Simulation summary

formula; symmetry; system; functional; result
monoclinic BaMoF5; C2/c, #15; -; r2SCAN+U; "G-modulus 16.2 GPa; elastic modulus (E) 44.3 GPa; Poisson ratio (ν) 0.37; calculated density 3.98 g cm⁻³; bulk modulus (K) 54.5 GPa; elastic anisotropy index Aᵁ 18"
monoclinic Cs6H4IBr; C2/m, #12; -; PBEsol; "lowest q = 0 optical phonon frequency ν_opt (minus sign if imaginary) 25.35 1/cm; ⟨ε_∞⟩ 3.084; isotropically averaged refractive index n(λ → ∞) 1.756"
orthorhombic BaCu3F9; Amm2, #38; -; r²SCAN; splitting between the top valence band and the next same-spin band 0.14 eV
monoclinic TaPt8Ga2; C2/m, #12; -; r²SCAN; "abs. cross section per particle volume (small sphere in water, 400–700 nm) 10 μm²/μm³; abs. cross section per particle volume (small sphere in water, 700–1350 nm) 4.3 μm²/μm³"
ZrCoZnAl; F-43m; -; r²SCAN; "mean Bader basin volume V_Bader of Zr 13.8 Å^3; mean Bader basin volume V_Bader of Co 18.5 Å^3; mean Bader basin volume V_Bader of Zn 16.7 Å^3; mean Bader basin volume V_Bader of Al 10.8 Å^3"
La4ZnSn3; Pmm2; -; r²SCAN; "N_5d(E_F) of La in states/(eV·La atom) 0.77; N_4f(E_F) of La in states/(eV·La atom) 0.056; N_3d(E_F) of Zn in states/(eV·Zn atom) 0.007; N_5s(E_F) of Sn in states/(eV·Sn atom) 0.009; N_5p(E_F) of Sn in states/(eV·Sn atom) 0.20"
cubic CaIn2O4; Fd-3m, #227; O(i); r2SCAN with HSE06 band edges; "N_unpaired (q = +2) 2; N_unpaired (q = +1) 1; N_unpaired (q = 0) 0.00; N_unpaired (q = -1) 1; N_unpaired (q = -2) 0.00"
monoclinic CuAsTeSe; P2_1/c, #14; temperature: 600, bands: hse06, carriers: holes, doping: 19; phonons at Γ and the response to a field (r2SCAN); "total (electronic + ionic) dielectric constant passed to AMSET 14.5; effective energy of the polar optical phonons 18 meV"
tetragonal Zr3SiO8; I-42m, #121; -; r2SCAN, of the electrons alone, at long wavelengths; "birefringence 0.069; refractive index 2.149"
tetragonal TiPdPtGa; I-4m2, #119; -; r²SCAN; "ρλ along the worst axis 44.4 ×10⁻¹⁶ Ω m²; charge-current spin polarization P_j 35 %"
triclinic Ba24CoMo7O48; P-1, #2; -; r²SCAN; enthalpy of formation -2.73 eV/atom
3R-CaGe2 (10-14); -; terminated by Ge over Ca; r²SCAN; outward displacement of the outermost Ge atoms relative to the slab centre -0.12 Å